DFT results

1. SrCuOF [P4/nmm]: r²SCAN+D3(BJ) lowest optical phonon at the zone centre (negative if imaginary) -261.2 cm⁻¹